Q: What does PBE give for Ge5HfN8 (Pm, monoclinic)?
A: The volume of the conventional unit cell (14 atoms) is 188.8 Å³ and the volume per atom is 13.49 Å³.

Q: What does r²SCAN give for YBi2ReO8 (P-1, triclinic)?
A: The cell volume (Z = 2) is 356.2 Å³ and the volume per atom is 14.84 Å³.

Task: estimate the PET-OMat-S (machine-learned potential) result for Hf5Cd3 (P4/mmm, tetragonal).
Answer: unit-cell volume (Z = 1) 174.2 Å³

Q: What does r²SCAN give for diamond cubic Si (Fd-3m)?
A: The cell volume V (8 atoms) is 161.0 Å³.

Task: estimate the r²SCAN result for Cu2SiSe3 (Imm2, orthorhombic).
Answer: cell volume V 248.6 Å³, number of formula units Z 2 and volume per atom 20.71 Å³

Q: What does optB88-vdW give for N-Nb2O5 (C2/m)?
A: The cell volume V is 1607 Å³ and the number of formula units Z is 16.

Q: What does r²SCAN give for NbBO4 (I-4, tetragonal)?
A: The unit cell volume is 212.3 Å³, the number of formula units Z is 2 and the volume per atom is 17.69 Å³.

Q: What does PBE give for In3AlP2Sb2 (Amm2, orthorhombic)?
A: The unit cell volume is 473.2 Å³ and the number of atoms in the cell is 16.